Calculated properties

r2SCAN, quasi-harmonic to first order, at constant pressure, with the electrons' part, if any gives NbZrC$_{2}$ [R$\bar{3}$m] a heat capacity at constant pressure at 300 K by r2SCAN of 76.8 J/(mol K).